Calculated properties

MgBeZn2S4 in P3m1
functional: GGA-PBEsol
unit cell volume (Z = 1): 149.9 Å³
volume per atom: 18.74 Å³

Ag2Mn3NbO8 in No. 12
functional: PBE+U
volume of the unit cell: 360.9 Å³
number of formula units Z: 2
volume per atom: 12.89 Å³

thortveitite-type Mn2P2O7 in C2/m
functional: r²SCAN
unit cell volume: 251.4 Å³
number of formula units Z: 2

ZnGaPS in No. 160
functional: SevenNet-l3i5 (machine-learned potential)
conventional cell volume (hexagonal axes, 12 atoms): 247.5 Å³

MgRhIn2 in No. 63
functional: r²SCAN
unit cell volume: 320.8 Å³
number of atoms in the cell: 16

Ir2Al3 in No. 139
functional: r²SCAN
volume of the unit cell: 138.9 Å³
number of atoms in the cell: 10

ScMn6Sn7 in No. 160
functional: r²SCAN
unit-cell volume (hexagonal axes): 842.5 Å³
number of atoms in the cell: 42

NbTi3O8 in No. 10
functional: GGA-PBE
conventional cell volume (Z = 1): 132.2 Å³

Br in Immm
functional: rev-vdW-DF2
conventional cell volume (2 atoms): 59.81 Å³

KCdFBrCl in No. 1
functional: PET-MAD-S 1.6 (machine-learned potential)
unit cell volume (Z = 4): 537.1 Å³

Pb3ZnSSe3 in Amm2
functional: HSE
unit cell volume (Z = 2): 449.5 Å³

LiI in P63/mmc
functional: r²SCAN+rVV10
cell volume V (4 atoms): 105.6 Å³